r2SCAN, of the electrons alone, at long wavelengths predicts that Ba7Hf6TiO21 (R-3) has a RI of 2.128 and a birefringence Δn of 0.000.
r2SCAN, of the electrons alone, at long wavelengths predicts that Pb2MgTeO6 (R3) has a RI of 2.240 and a birefringence Δn of 0.004.